Calculated properties

| formula | symmetry | method | shear modulus G [GPa] | modulus of elasticity in tension [GPa] | Poisson coefficient | calculated density [g/cm^3] | bulk modulus under hydrostatic loading [GPa] | A^U |
|---|---|---|---|---|---|---|---|---|
| LaNiGa6 | P4/mmm | DFT (r2SCAN) | 45.4 | 117 | 0.28 | 7.12 | 90.0 | 0.04 |
| Ho2NiGe6 (holmium nickel germanide) | Amm2, orthorhombic | DFT (r2SCAN) | 64.4 | 157 | 0.22 | 8.08 | 92.9 | 0.05 |